Formula	Space group	Method	Shortest W–X distance (X in the first shell) [Å]	d$_{max}$ from W to its first coordination shell [Å]
Ti$_4$MoWAl$_6$	C2/m, no. 12	r2SCAN meta-GGA	2.691	2.919